{"compound": "Ba2ZnN", "space_group": "Pnma", "method": "r2SCAN+rVV10", "interband ε2 (0.5 eV)": 21, "interband ε2 (0.75 eV)": 15, "interband ε2 (1 eV)": 10, "interband ε2 (1.25 eV)": 6.5, "interband ε2 (1.5 eV)": 4.8, "interband ε2 (2 eV)": 6.5}
{"compound": "Hf10Ge7", "space_group": "P-31m", "method": "DFT-r2SCAN", "interband ε2 (0.5 eV)": 81, "interband ε2 (0.75 eV)": 34, "interband ε2 (1 eV)": 24, "interband ε2 (1.25 eV)": 22, "interband ε2 (1.5 eV)": 21, "interband ε2 (2 eV)": 17}
{"compound": "Hf2PdPt5", "space_group": "Pbam", "method": "DFT-r2SCAN", "interband ε2 (0.5 eV)": 0.23, "interband ε2 (0.75 eV)": 0.55, "interband ε2 (1 eV)": 3.4, "interband ε2 (1.25 eV)": 13, "interband ε2 (1.5 eV)": 21, "interband ε2 (2 eV)": 41}
{"compound": "BaIrPdIn2", "space_group": "P4/nmm", "method": "DFT-r2SCAN", "interband ε2 (3 eV)": 8.1, "interband ε2 (5 eV)": 3.6}
{"compound": "LaHg3", "space_group": "P63/mmc", "method": "DFT-r2SCAN", "interband ε2 (3 eV)": 13, "interband ε2 (5 eV)": 4.9}
{"compound": "WMoCr4", "space_group": "F-43m", "method": "DFT-r2SCAN", "interband ε2 (3 eV)": 26, "interband ε2 (5 eV)": 14}
{"compound": "YbMo2Al4", "space_group": "I4/mmm", "method": "DFT-r2SCAN", "interband ε2 (0.5 eV)": 49, "interband ε2 (0.75 eV)": 45, "interband ε2 (1 eV)": 30, "interband ε2 (1.25 eV)": 22, "interband ε2 (1.5 eV)": 23, "interband ε2 (2 eV)": 18}
{"compound": "CaY5Pd6", "space_group": "Immm", "method": "DFT-r2SCAN", "interband ε2 (0.5 eV)": 24, "interband ε2 (0.75 eV)": 6.8, "interband ε2 (1 eV)": 7.3, "interband ε2 (1.25 eV)": 14, "interband ε2 (1.5 eV)": 14, "interband ε2 (2 eV)": 7.9}